Calculated properties

Calculations on K3Hg11 [Immm] with r2SCAN (remark: metallic, and in good metals electrons carry most of the heat) yield a ratio of bulk to shear moduli (K/G) of 4.17, a longitudinal sound velocity vL of 1.55 km s⁻¹, a S-wave velocity VS of 0.66 km s⁻¹, an average elastic wave velocity vm of 0.75 km s⁻¹, a TD of 72 K and a minimum lattice thermal conductivity of 0.17 W/mK.